DFT results

compound  space group  method  result
La3Ag4Ga2  C2/m  r2SCAN  electrons per atom (filled shells, Ga 4s) 1.3; band centre from the Fermi level (filled shells, Ga 4s) -6.21 eV; electrons per atom (filled shells, Ga 4p) 2.4; band centre from the Fermi level (filled shells, Ga 4p) -1.69 eV
RbTlCaBr6  P-31c  r2SCAN+rVV10  electrons per atom (filled shells, Rb 4p) 6.0; band centre from the valence band top (filled shells, Rb 4p) -8.72 eV; electrons per atom (filled shells, Tl 6s) 1.1; band centre from the valence band top (filled shells, Tl 6s) -5.16 eV; electrons per atom (filled shells, Tl 6p) 1.4; electrons per atom (filled shells, Br 4p) 5.5